Calculated properties

Calculations on USn (R-3m, #166) (+2.4% strain along [0001], no Poisson relaxation) with PBEsol (remark: doubtful) yield a mean Fermi velocity of 2.347 10⁵ m/s.

With r2SCAN, we obtain for Sr2RhAg (P4/mmm) a mean Fermi velocity of 5.385 10⁵ m/s, a Drude plasma energy (mean over directions) of 3.528 eV, a Drude plasma energy (in the basal plane) of 3.453 eV, a Drude plasma energy (along c) of 3.673 eV, a resistivity times mean free path, ρλ (mean over directions) of 27.36 10⁻¹⁶ Ω m² and a resistivity times mean free path, ρλ (in the basal plane) of 26.23 10⁻¹⁶ Ω m².

With PBEsol, we obtain for WZrGe2 (P-6m2, #187) a mean Fermi velocity of 4.195 10⁵ m/s, a shear modulus (Hill average) of 75.88 GPa, a Young's modulus (Hill average) of 196.2 GPa, an elastic constant C11 of 216.4 GPa, an elastic constant C12 of 93.75 GPa and an elastic constant C13 of 138.0 GPa.

With GAM, we obtain for body-centered tetragonal In (remark: doubtful) a mean Fermi velocity of 14.93 10⁵ m/s.